Q: What does DFT-HSE06 give for O6Pb2PoTi in R3m, rhombohedral?
A: The calculated energy band gap is 3.96 eV.